First-principles data

hybrid DFT (HSE06) predicts that Sn₆Se₂Te₃S (space group C2) (remark: doubtful: the cell isn't fully relaxed) has an energy relative to the composition-weighted average of Sn₃SeTe₂ and Sn₃SeS₂ in their Immm forms of 3.542 meV atom⁻¹.